Calculations on zinc-blende AlP (space group F-43m) with DD-RSH-CAM yield a computed excess of the least direct gap over the band gap by DD-RSH-CAM of 1.84 eV.

With DD-RSH-CAM with spin-orbit coupling, we obtain for hemimorphite (Zn4Si2O7(OH)2·H2O) a computed excess of the least direct gap over the band gap by DD-RSH-CAM of 0.26 eV.

Calculations on Rb2GeF6 (space group I-42m) with DD-RSH-CAM with spin-orbit coupling yield a computed excess of the least direct gap over the band gap by DD-RSH-CAM of 0.00 eV.

With DD-RSH-CAM with spin-orbit coupling, we obtain for As4S4 (space group C2/c, #15) a computed excess of the least direct gap over the band gap by DD-RSH-CAM of 0.13 eV.